DFT-r2SCAN run on Y2GeO5 [P21/c] finished: rms displacement at 298 K (Y, a) = 0.068 Å, rms displacement at 298 K (Y, b) = 0.064 Å, rms displacement at 298 K (Y, c) = 0.070 Å, rms displacement at 298 K (Ge, a) = 0.065 Å, rms displacement at 298 K (Ge, b) = 0.057 Å, rms displacement at 298 K (Ge, c) = 0.069 Å
DFT-r2SCAN run on Ba2CuWO6 [I4/mmm] finished: rms displacement at 298 K (O, c) = 0.096 Å, rms displacement at 298 K (O, perpendicular to c) = 0.086 Å
DFT-r2SCAN run on SrScO(BO3) [Pnma] finished: rms displacement at 298 K (Sr, a) = 0.073 Å, rms displacement at 298 K (Sr, b) = 0.081 Å, rms displacement at 298 K (Sr, c) = 0.081 Å, rms displacement at 298 K (Sc, a) = 0.069 Å, rms displacement at 298 K (Sc, b) = 0.075 Å, rms displacement at 298 K (Sc, c) = 0.076 Å
DFT-r2SCAN run on TmWO4Cl [P-1] finished: rms displacement at 298 K (O, a) = 0.114 Å, rms displacement at 298 K (O, b) = 0.109 Å, rms displacement at 298 K (O, c) = 0.119 Å, rms displacement at 298 K (Cl, a) = 0.117 Å, rms displacement at 298 K (Cl, b) = 0.124 Å, rms displacement at 298 K (Cl, c) = 0.105 Å
DFT-r2SCAN run on K2CdSn [Cmcm] finished: rms displacement at 298 K (K, a) = 0.191 Å, rms displacement at 298 K (K, b) = 0.197 Å, rms displacement at 298 K (K, c) = 0.188 Å, rms displacement at 298 K (Cd, a) = 0.193 Å, rms displacement at 298 K (Cd, b) = 0.152 Å, rms displacement at 298 K (Cd, c) = 0.156 Å
DFT-r2SCAN run on ZrCuKF7 [Cmcm, No. 63] finished: rms displacement at 298 K (K, a) = 0.182 Å, rms displacement at 298 K (K, b) = 0.334 Å, rms displacement at 298 K (K, c) = 0.115 Å, rms displacement at 298 K (Cu, a) = 0.126 Å, rms displacement at 298 K (Cu, b) = 0.077 Å, rms displacement at 298 K (Cu, c) = 0.092 Å
DFT-r2SCAN run on RhScCa3O6 [R-3c, No. 167] finished: rms displacement at 298 K (O, c) = 0.075 Å, rms displacement at 298 K (O, perpendicular to c) = 0.088 Å
DFT-r2SCAN run on D019 Ni3Zr [P63/mmc, No. 194] finished: rms displacement at 298 K (Zr, c) = 0.067 Å, rms displacement at 298 K (Zr, perpendicular to c) = 0.062 Å, rms displacement at 298 K (Ni, c) = 0.068 Å, rms displacement at 298 K (Ni, perpendicular to c) = 0.071 Å